First-principles data

When SrVSi$_2$O$_6$ (space group #15) (T/K = 300) is calculated with r²SCAN+U, the cubic-to-harmonic force ratio in percent at classical thermal displacements is 14, the percentage share of four-phonon interactions in the scattering of heat-conducting phonons is 8 and the percentage of lattice thermal conductivity from wave-like tunnelling is 6.
We ran r²SCAN+rVV10 on rhombohedral BiI$_3$ (T/K = 300) and found that its cubic-to-harmonic force ratio in percent at classical thermal displacements is 24, its percentage share of four-phonon interactions in the scattering of heat-conducting phonons is 14 and its percentage of lattice thermal conductivity from wave-like tunnelling is 14.
When ordered PtSe$_{0.5}$S$_{1.5}$ (space group #12) (T/K = 600) is calculated with r²SCAN+rVV10, the cubic-to-harmonic force ratio in percent at classical thermal displacements is 19, the percentage share of four-phonon interactions in the scattering of heat-conducting phonons is 12 and the percentage of lattice thermal conductivity from wave-like tunnelling is 1.
We ran r²SCAN+rVV10 on RbPrS$_2$ (space group #166) (T/K = 300) and found that its cubic-to-harmonic force ratio in percent at classical thermal displacements is 21, its percentage share of four-phonon interactions in the scattering of heat-conducting phonons is 10 and its percentage of lattice thermal conductivity from wave-like tunnelling is 2.
When TiS (space group P63/mmc) (at 600 K) is calculated with r2SCAN, the cubic-to-harmonic force ratio in percent at classical thermal displacements is 22, the percentage share of four-phonon interactions in the scattering of heat-conducting phonons is 10 and the percentage of lattice thermal conductivity from wave-like tunnelling is 2.
We ran r2SCAN on CsCr$_5$Se$_8$ (space group #12) (T/K = 600) and found that its cubic-to-harmonic force ratio in percent at classical thermal displacements is 24, its percentage share of four-phonon interactions in the scattering of heat-conducting phonons is 15 and its percentage of lattice thermal conductivity from wave-like tunnelling is 11.
When Ba$_3$CoRu$_2$O$_9$ (space group #63) (T/K = 300) is calculated with r²SCAN+U, the cubic-to-harmonic force ratio in percent at classical thermal displacements is 17, the percentage share of four-phonon interactions in the scattering of heat-conducting phonons is 8 and the percentage of lattice thermal conductivity from wave-like tunnelling is 11.
We ran r2SCAN on CdSb$_2$O$_6$ (space group #162) (T/K = 600) and found that its cubic-to-harmonic force ratio in percent at classical thermal displacements is 18, its percentage share of four-phonon interactions in the scattering of heat-conducting phonons is 14 and its percentage of lattice thermal conductivity from wave-like tunnelling is 7.
We ran r2SCAN on CeCuH$_4$ (space group #40) (T/K = 300) and found that its cubic-to-harmonic force ratio in percent at classical thermal displacements is 26, its percentage share of four-phonon interactions in the scattering of heat-conducting phonons is 5 and its percentage of lattice thermal conductivity from wave-like tunnelling is 3.
We ran r2SCAN on MnGe (space group P213) (at 300 K) and found that its cubic-to-harmonic force ratio in percent at classical thermal displacements is 21, its percentage share of four-phonon interactions in the scattering of heat-conducting phonons is 5 and its percentage of lattice thermal conductivity from wave-like tunnelling is 5.
We ran r2SCAN on BaCu4TiO(PO4)4 (space group P4212) (at 600 K) and found that its cubic-to-harmonic force ratio in percent at classical thermal displacements is 20, its percentage share of four-phonon interactions in the scattering of heat-conducting phonons is 18 and its percentage of lattice thermal conductivity from wave-like tunnelling is 44.
We ran r²SCAN+rVV10 on monoclinic GeP (T/K = 300) and found that its cubic-to-harmonic force ratio in percent at classical thermal displacements is 14, its percentage share of four-phonon interactions in the scattering of heat-conducting phonons is 7 and its percentage of lattice thermal conductivity from wave-like tunnelling is 0.00.
We ran r²SCAN+rVV10 on In$_2$S$_3$ (space group #169) (T/K = 300) and found that its cubic-to-harmonic force ratio in percent at classical thermal displacements is 19, its percentage share of four-phonon interactions in the scattering of heat-conducting phonons is 9 and its percentage of lattice thermal conductivity from wave-like tunnelling is 8.
We ran r²SCAN+rVV10 on Ga$_5$P$_3$Te$_3$ (space group #25) (T/K = 600) and found that its cubic-to-harmonic force ratio in percent at classical thermal displacements is 23, its percentage share of four-phonon interactions in the scattering of heat-conducting phonons is 22 and its percentage of lattice thermal conductivity from wave-like tunnelling is 3.
We ran r2SCAN on orthorhombic FeSe$_2$ (T/K = 600) and found that its cubic-to-harmonic force ratio in percent at classical thermal displacements is 16, its percentage share of four-phonon interactions in the scattering of heat-conducting phonons is 10 and its percentage of lattice thermal conductivity from wave-like tunnelling is 1.
We ran r2SCAN on BiSc(BO$_3$)$_2$ (space group #148) (T/K = 600) and found that its cubic-to-harmonic force ratio in percent at classical thermal displacements is 20, its percentage share of four-phonon interactions in the scattering of heat-conducting phonons is 16 and its percentage of lattice thermal conductivity from wave-like tunnelling is 27.
When ZnGeSe$_2$ (space group #156) (T/K = 300) is calculated with r²SCAN+rVV10, the cubic-to-harmonic force ratio in percent at classical thermal displacements is 21, the percentage share of four-phonon interactions in the scattering of heat-conducting phonons is 7 and the percentage of lattice thermal conductivity from wave-like tunnelling is 3.
When Ba$_6$TeSe$_3$S$_2$ (space group #12) (T/K = 300) is calculated with r²SCAN+rVV10, the cubic-to-harmonic force ratio in percent at classical thermal displacements is 19, the percentage share of four-phonon interactions in the scattering of heat-conducting phonons is 8 and the percentage of lattice thermal conductivity from wave-like tunnelling is 6.
When BSeF (space group P3m1) (at 600 K) is calculated with r²SCAN+rVV10, the cubic-to-harmonic force ratio in percent at classical thermal displacements is 21, the percentage share of four-phonon interactions in the scattering of heat-conducting phonons is 44 and the percentage of lattice thermal conductivity from wave-like tunnelling is 3.
When BaGe$_2$As$_2$ (space group #105) (T/K = 600) is calculated with r²SCAN+rVV10, the cubic-to-harmonic force ratio in percent at classical thermal displacements is 27, the percentage share of four-phonon interactions in the scattering of heat-conducting phonons is 13 and the percentage of lattice thermal conductivity from wave-like tunnelling is 19.
We ran r2SCAN on BaGd2O4 (space group Pnma) (at 300 K) and found that its cubic-to-harmonic force ratio in percent at classical thermal displacements is 15, its percentage share of four-phonon interactions in the scattering of heat-conducting phonons is 6 and its percentage of lattice thermal conductivity from wave-like tunnelling is 9.
We ran r2SCAN on MnV$_2$Se$_2$S$_2$ (space group #12) (T/K = 600) and found that its cubic-to-harmonic force ratio in percent at classical thermal displacements is 24, its percentage share of four-phonon interactions in the scattering of heat-conducting phonons is 14 and its percentage of lattice thermal conductivity from wave-like tunnelling is 13.
When CuPtPS2 (space group Cmc21) (at 600 K) is calculated with r2SCAN, the cubic-to-harmonic force ratio in percent at classical thermal displacements is 20, the percentage share of four-phonon interactions in the scattering of heat-conducting phonons is 18 and the percentage of lattice thermal conductivity from wave-like tunnelling is 2.
When MnSnO$_3$ (space group #161) (T/K = 600) is calculated with r²SCAN+U, the cubic-to-harmonic force ratio in percent at classical thermal displacements is 21, the percentage share of four-phonon interactions in the scattering of heat-conducting phonons is 12 and the percentage of lattice thermal conductivity from wave-like tunnelling is 11.
When zinc-blende BePo (T/K = 600) is calculated with r2SCAN, the cubic-to-harmonic force ratio in percent at classical thermal displacements is 25, the percentage share of four-phonon interactions in the scattering of heat-conducting phonons is 19 and the percentage of lattice thermal conductivity from wave-like tunnelling is 1.
We ran r²SCAN+rVV10 on Sr$_2$CuO$_2$I$_2$ (space group #139) (T/K = 600) and found that its cubic-to-harmonic force ratio in percent at classical thermal displacements is 26, its percentage share of four-phonon interactions in the scattering of heat-conducting phonons is 9 and its percentage of lattice thermal conductivity from wave-like tunnelling is 8.
We ran r2SCAN on BaGa2GeS6 (space group P1) (at 600 K) and found that its cubic-to-harmonic force ratio in percent at classical thermal displacements is 24, its percentage share of four-phonon interactions in the scattering of heat-conducting phonons is 25 and its percentage of lattice thermal conductivity from wave-like tunnelling is 36.
When manganotapiolite (MnTa$_2$O$_6$) (T/K = 600) is calculated with r²SCAN+U, the cubic-to-harmonic force ratio in percent at classical thermal displacements is 20, the percentage share of four-phonon interactions in the scattering of heat-conducting phonons is 21 and the percentage of lattice thermal conductivity from wave-like tunnelling is 26.
We ran r2SCAN on Ba$_4$Cu$_3$ScO$_9$ (space group #223) (T/K = 300) and found that its cubic-to-harmonic force ratio in percent at classical thermal displacements is 17, its percentage share of four-phonon interactions in the scattering of heat-conducting phonons is 4 and its percentage of lattice thermal conductivity from wave-like tunnelling is 11.
When RbZn$_2$(BO$_3$)Br$_2$ (space group #155) (T/K = 300) is calculated with r2SCAN, the cubic-to-harmonic force ratio in percent at classical thermal displacements is 18.
We ran r²SCAN+U on MgNiPdO4 (space group Imma) (at 600 K) and found that its cubic-to-harmonic force ratio in percent at classical thermal displacements is 22, its percentage share of four-phonon interactions in the scattering of heat-conducting phonons is 7 and its percentage of lattice thermal conductivity from wave-like tunnelling is 3.
When Ti$_8$ON$_7$ (space group #225) (T/K = 600) is calculated with r2SCAN, the cubic-to-harmonic force ratio in percent at classical thermal displacements is 20 and the percentage share of four-phonon interactions in the scattering of heat-conducting phonons is 11.